With r2SCAN, we obtain for CuGaGe2P4 in I-4 a ΔE_f of -0.2 eV atom⁻¹.
With r2SCAN, we obtain for monoclinic Li3Zn2B2O5(BO3) in No. 8 a ΔE_f of -2.3 eV atom⁻¹.
With r²SCAN+D4, we obtain for rhombohedral GaGe2Te in No. 160 a ΔE_f of -0.2 eV atom⁻¹.
Calculations on cubic TiCu2Zn in No. 225 with r2SCAN yield a ΔE_f of -0.2 eV atom⁻¹.
With r²SCAN+rVV10, we obtain for Cs2CaSnTe4 in I-42m a ΔE_f of -1.1 eV atom⁻¹.
Calculations on D022 NbPd3 in No. 139 with PBEsol yield a ΔE_f of -0.5 eV atom⁻¹.
With r²SCAN+rVV10, we obtain for orthorhombic strontium bromoiodide in No. 62 a ΔE_f of -2.2 eV atom⁻¹.
With PET-OMAD-S (machine-learned potential), we obtain for Heusler ScPd2In in No. 225 a ΔE_f of -0.9 eV atom⁻¹.
With r2SCAN, we obtain for monoclinic NH4PCl4 in No. 12 a ΔE_f of -0.7 eV atom⁻¹.
With HSE06+D3, we obtain for monoclinic Pb4Sc16O19F18 in No. 5 a ΔE_f of -3.6 eV atom⁻¹.
Calculations on MoO3 in R3c with r²SCAN+rVV10 yield a ΔE_f of -2.1 eV atom⁻¹. Measurements on MoO3 (Pnma) find a formation enthalpy of -181.5 kcal/mol, or -1.968 eV/atom.
Calculations on hexagonal Zr2FeOs3 in No. 194 with PBE yield a ΔE_f of -0.4 eV atom⁻¹.